DFT results

We ran r2SCAN+rVV10 on tetragonal Ba4AlBi4 (space group P42/nmc) and found that its formation energy from the elements is -0.97 eV/atom.
We ran r2SCAN+rVV10 on NaAs2S3 (space group Cm) and found that its formation energy from the elements is -0.42 eV/atom.
We ran r2SCAN+rVV10 on Ti3PtP2 (space group Pm) and found that its formation energy from the elements is -1.17 eV/atom.
We ran r2SCAN meta-GGA on cubic LaCu5 (space group F-43m) and found that its formation energy from the elements is -0.09 eV/atom. In experiments on LaCu5 (P6/mmm), the formation enthalpy is -75.7 kJ/mol, or -0.131 eV/atom (298 K).
We ran r2SCAN meta-GGA on monoclinic HfTi2PdNi3Sb4 (space group Pm) and found that its formation energy from the elements is -0.52 eV/atom.
We ran DFT (PBEsol) on monoclinic Zr4Li (space group C2/m) and found that its formation energy from the elements is 0.12 eV/atom.
We ran r2SCAN meta-GGA on tetragonal ScTi3As2 (space group I4mm) and found that its formation energy from the elements is -1.02 eV/atom.
We ran r2SCAN meta-GGA on tetragonal La2IrPdZn (space group P4/nmm) and found that its formation energy from the elements is -0.71 eV/atom.